Calculated properties

r2SCAN+U+rVV10 predicts that Rb₂LiMnCl₅ (Cmc2₁) has a distance between the nearest lithium and chlorine atoms of 2.24 Å, a distance between the nearest manganese and chlorine atoms of 2.43 Å and a distance between the nearest rubidium and chlorine atoms of 3.15 Å.

r2SCAN predicts that MgCu3P2 (C2/m) has a P–P nearest-neighbor distance of 2.20 Å, a distance between the nearest copper and phosphorus atoms of 2.26 Å and a distance between the nearest magnesium and phosphorus atoms of 2.68 Å.